Computed values

Q: What does r²SCAN give for UWO6 [C2/c]?
A: The volume of the conventional unit cell (32 atoms) is 499.5 Å³.

Q: What does AM05 give for HfZr3C4 [Pm-3m]?
A: The volume of the conventional unit cell is 100.4 Å³, the number of formula units Z is 1 and the volume per atom is 12.56 Å³.

Task: estimate the PBEsol result for HfSiC2 [Pmm2].
Answer: volume of the conventional unit cell (Z = 1) 48.85 Å³ and volume per atom 12.21 Å³

Q: What does PBEsol give for BaMg2Sb2 [Cmc21]?
A: The volume of the conventional unit cell (Z = 4) is 606.5 Å³.

Task: estimate the HSE03 result for Ta3InC [Cmcm].
Answer: volume of the conventional unit cell (Z = 4) 320.6 Å³ and volume per atom 16.03 Å³

Task: estimate the r²SCAN result for PbInSeI [P63mc].
Answer: volume of the conventional unit cell 281.2 Å³ and number of formula units Z 2

Task: estimate the r²SCAN result for Rh2Al [Cmcm].
Answer: volume of the conventional unit cell (Z = 4) 162.0 Å³

Q: What does HSE06+D3 give for Sr2SnS3 [P-3m1]?
A: The volume of the conventional unit cell is 153.3 Å³ and the number of atoms in the cell is 6.

Task: estimate the LDA result for La2BiAlO6 [C2/m].
Answer: volume of the conventional unit cell 265.4 Å³ and number of formula units Z 2

Q: What does PBEsol give for BaPtIn2 [Cmcm]?
A: The volume of the conventional unit cell is 412.6 Å³ and the number of atoms in the cell is 16.

Q: What does r²SCAN give for Mn2SiO5 [C2/c]?
A: The volume of the conventional unit cell (32 atoms) is 357.8 Å³.

Q: What does r²SCAN give for TiPdPtZn [F-43m]?
A: The volume of the conventional unit cell (Z = 4) is 236.6 Å³.